DFT results

1. rhombohedral sodium bismuth sulfide [R-3m, no. 166]: r²SCAN unit cell volume (hexagonal axes) 287.5 Å³, number of atoms in the cell 12, volume per atom 23.96 Å³
2. orthorhombic MgV$_{2}$S$_{4}$ [Pnnm, no. 58]: r²SCAN+rVV10 unit cell volume (14 atoms) 235.3 Å³, volume per atom 16.81 Å³
3. tetragonal lutetium oxychloride [P4/nmm, no. 129]: r²SCAN unit cell volume 104.0 Å³, number of atoms in the cell 6
4. rhombohedral ZnSi [R-3m, no. 166]: HSE06 (remark: doubtful: it relaxed to a cell whose proportions differ from the given one's by over 8%) unit cell volume (hexagonal axes) 180.3 Å³, number of formula units Z 6, volume per atom 15.02 Å³
5. rhombohedral Sn$_{3}$Si$_{4}$C$_{3}$ [R3m, no. 160]: PET-OMat-S (machine-learned potential) unit cell volume (hexagonal axes, 30 atoms) 542.7 Å³
6. orthorhombic BaScAgS$_{2}$Te [Cmcm, no. 63]: r²SCAN unit cell volume 644.4 Å³, number of formula units Z 4, volume per atom 26.85 Å³
7. Cs2Rb3AgO2Te [Pmm2]: GAM unit cell volume (9 atoms) 352.0 Å³
8. rhombohedral AgFeF$_{4}$ [R3, no. 146]: r²SCAN unit cell volume (hexagonal axes) 720.9 Å³, number of atoms in the cell 54
9. rutile vanadium dioxide [P4$_{2}$/mnm, no. 136]: PBEsol unit cell volume 57.76 Å³, number of atoms in the cell 6
10. orthorhombic indium oxide [Pnma, no. 62]: SevenNet-0 (machine-learned potential) unit cell volume 257.2 Å³, number of formula units Z 4
11. monoclinic Ga$_{6}$N$_{2}$P$_{3}$As [Cm, no. 8]: PET-OMat-S+D3(BJ) (machine-learned potential) unit cell volume 415.3 Å³, number of atoms in the cell 24, volume per atom 17.31 Å³
12. MgSnO3 [R32]: SevenNet-0 (machine-learned potential) unit cell volume (hexagonal axes) 351.5 Å³, number of atoms in the cell 30
13. monoclinic PtFe$_{4}$Ni$_{3}$ [C2, no. 5]: PBEsol unit cell volume 184.2 Å³, number of formula units Z 2
14. orthorhombic germanium difluoride [Pnma, no. 62]: rev-vdW-DF2 unit cell volume 191.7 Å³, number of atoms in the cell 12
15. cubic TiVTc$_{2}$ [Fm-3m, no. 225]: r²SCAN unit cell volume (16 atoms) 226.1 Å³
16. orthorhombic nickel cobalt sulfide [Imma, no. 74]: PBEsol unit cell volume (Z = 4) 387.8 Å³
17. monoclinic FeCo$_{3}$Ni [Cm, no. 8]: PBEsol unit cell volume 105.4 Å³, number of atoms in the cell 10, volume per atom 10.54 Å³
18. triclinic RaSiO$_{3}$ [P-1, no. 2]: r²SCAN unit cell volume (30 atoms) 509.4 Å³
19. Cu5SeS2 [I4/mmm]: r²SCAN+rVV10 unit cell volume (16 atoms) 247.5 Å³
20. β-ditantalum hydride [C222, no. 21]: r²SCAN unit cell volume (Z = 2) 77.34 Å³
21. CuPt-ordered InGaSb$_{2}$: PBE unit cell volume (hexagonal axes) 399.1 Å³, number of formula units Z 3, volume per atom 33.26 Å³
22. tetragonal FeTiN [P4/nmm, no. 129]: r²SCAN unit cell volume 63.18 Å³, number of atoms in the cell 6
23. hexagonal LuCoGeH$_{2}$ [P-6m2, no. 187]: r²SCAN+rVV10 unit cell volume (15 atoms) 165.3 Å³, volume per atom 11.02 Å³
24. trigonal PdNiIn$_{2}$Bi [P3m1, no. 156]: PBEsol unit cell volume 101.1 Å³, number of atoms in the cell 5
25. Ga3PO7 [R3m]: PBE unit cell volume (hexagonal axes) 379.7 Å³, number of atoms in the cell 33
26. BaAg2GeS2Te2 [C2]: PET-MAD-S 1.6 (machine-learned potential) unit cell volume 454.6 Å³, number of formula units Z 2
27. hexagonal CoRu$_{5}$ [P-6m2, no. 187]: r²SCAN unit cell volume 78.72 Å³, number of formula units Z 1, volume per atom 13.12 Å³
28. monoclinic Pt$_{2}$SeTe$_{3}$ [C2/m, no. 12]: PBEsol unit cell volume 555.9 Å³, number of formula units Z 4
29. MoWFe6Si4 [I4/mmm]: PET-OMat-S (machine-learned potential) unit cell volume 271.7 Å³, number of atoms in the cell 24
30. CaGaSiN [P4/nmm]: r²SCAN unit cell volume 134.8 Å³, number of atoms in the cell 8
31. monoclinic TlInTe [C2/m, no. 12]: PET-MAD-S 1.6 (machine-learned potential) unit cell volume 402.6 Å³, number of formula units Z 4
32. tetragonal Zr$_{4}$Ti$_{4}$CuAg$_{3}$ [I4mm, no. 107]: SOGGA unit cell volume (Z = 2) 430.9 Å³